Calculated properties

We ran r2SCAN on the Hf-Ni-Al compound HfNi2Al5 (No. 139) and found that its unit-cell volume (Z = 2) is 228.5 Å³. When Rb2CuCl4 (Cmce) is calculated with r2SCAN, the unit-cell volume is 800.5 Å³, the number of atoms in the cell is 28 and the volume per atom is 28.59 Å³. We ran r2SCAN+rVV10 on SrN2 (I4/mmm) and found that its volume of the conventional unit cell (6 atoms) is 91.14 Å³ and its volume per atom is 15.19 Å³. We ran PET-OMat-S (machine-learned potential) on the Ir-Cu-Pd compound Ir2CuPd (No. 22) and found that its unit-cell volume is 224.7 Å³ and its number of formula units Z is 4. We ran r2SCAN on elemental silicon and found that its cell volume V is 161.0 Å³ and its number of atoms in the cell is 8. When Pt6CoSi7 (P4/mmm) is calculated with PBEsol, the volume of the unit cell (Z = 1) is 190.5 Å³ and the volume per atom is 13.61 Å³. When NbSiC2 (P63mc) is calculated with LDA, the volume of the unit cell (8 atoms) is 96.58 Å³. We ran PET-MAD-S 1.6 (machine-learned potential) on InGaAlBSb4 (No. 16) and found that its cell volume is 218.4 Å³ and its number of formula units Z is 1. We ran PBE on Sc4Sb2O (I4/mmm) and found that its unit cell volume is 282.2 Å³ and its number of atoms in the cell is 14. We ran r2SCAN+U on ScV15O24 (P1) and found that its volume of the conventional unit cell (Z = 1) is 409.6 Å³ and its volume per atom is 10.24 Å³. We ran r2SCAN on Sc3ZrCo (C2/m) and found that its volume of the unit cell (20 atoms) is 415.4 Å³. When gadolinium molybdenum oxide (Gd2Mo2O7) (No. 88) is calculated with r2SCAN+U, the cell volume is 559.2 Å³ and the number of formula units Z is 4. When W2SiSe6 (No. 39) is calculated with r2SCAN, the unit cell volume (Z = 4) is 996.1 Å³ and the volume per atom is 27.67 Å³. When B2 FeCo (No. 221) is calculated with PBEsol, the volume of the conventional unit cell (2 atoms) is 22.20 Å³. When the Au-Cd-In compound AuCdIn8 (No. 21) is calculated with PBEsol, the volume of the conventional unit cell is 495.7 Å³ and the number of atoms in the cell is 20. We ran PW91 on full-Heusler LiRhGa2 and found that its cell volume (16 atoms) is 225.5 Å³. We ran r2SCAN on Zn2NI (No. 62) and found that its unit cell volume is 317.0 Å³, its number of formula units Z is 4 and its volume per atom is 19.81 Å³. When hafnium cobalt nickel silicide (Hf3Co4Ni2Si6) (No. 22) is calculated with PBEsol, the unit cell volume is 782.4 Å³, the number of formula units Z is 4 and the volume per atom is 13.04 Å³. When Au2Pb (Fd-3m) is calculated with PBE, the conventional cell volume is 538.1 Å³, the number of atoms in the cell is 24 and the volume per atom is 22.42 Å³. We ran r2SCAN on Ba8Sr7Pd(O2)16 (P1) and found that its unit-cell volume (Z = 1) is 756.0 Å³ and its volume per atom is 15.75 Å³. We ran r2SCAN+rVV10 on magnesium cadmium zinc sulfide (Mg2Cd5Zn2S9) (No. 5) and found that its unit cell volume is 830.2 Å³ and its number of formula units Z is 2. We ran PET-OMAD-S+D3(BJ) (machine-learned potential) on GaAl6PAs6 (No. 44) and found that its unit-cell volume (28 atoms) is 612.2 Å³. When Ti (Fm-3m) is calculated with spline MEAM (force field), the conventional cell volume (4 atoms) is 71.30 Å³. When lithium mercury sulfide (Li2Hg2S3) (No. 42) is calculated with r2SCAN, the unit cell volume is 667.8 Å³, the number of formula units Z is 4 and the volume per atom is 23.85 Å³. We ran HSEsol on silicon hexaboride (No. 221) and found that its volume of the conventional unit cell is 68.95 Å³ and its number of atoms in the cell is 7. We ran HSE06 on the Zr-V-W compound ZrVW2 (No. 123) and found that its cell volume V (4 atoms) is 65.99 Å³. We ran r2SCAN on potassium tin antimonide (KSnSb) (No. 186) and found that its volume of the conventional unit cell (6 atoms) is 220.9 Å³ and its volume per atom is 36.82 Å³. We ran PET-MAD-S 1.6+D3(BJ) (machine-learned potential) on ordered MoS1.5Se0.5 (No. 10) and found that its cell volume V (12 atoms) is 221.8 Å³. We ran Stillinger-Weber (force field) on mercury zinc selenide (HgZn3Se4) (No. 8) and found that its conventional cell volume is 383.9 Å³ and its number of formula units Z is 2. We ran r2SCAN+rVV10 on TaICl3 (No. 71) and found that its volume of the conventional unit cell (Z = 4) is 559.2 Å³. We ran r2SCAN on K2SnSi3O9·H2O (No. 14) and found that its cell volume V (Z = 4) is 943.2 Å³. When the Pt-Co-Rh-Al compound PtCo3Rh2Al6 (No. 38) is calculated with PBEsol, the volume of the unit cell is 299.4 Å³, the number of formula units Z is 2 and the volume per atom is 12.48 Å³.